Task: estimate the DFT-r2SCAN result for monoclinic Ba$_3$Al$_{10}$TiO$_{20}$ (C2/m, monoclinic).
Answer: density ρ 4.14 g cm⁻³, E$_{hull}$ (compound itself excluded from the hull) 9 meV/atom and cohesive energy per atom 6.37 eV atom⁻¹

Task: estimate the DFT-r2SCAN result for tetragonal Fe$_2$MnGa (P4/mmm, tetragonal).
Answer: magnetic moment at the Fe site 2.67 Bohr magnetons, magnetic moment at the Mn site 3.16 Bohr magnetons and magnetic moment at the Ga site -0.15 Bohr magnetons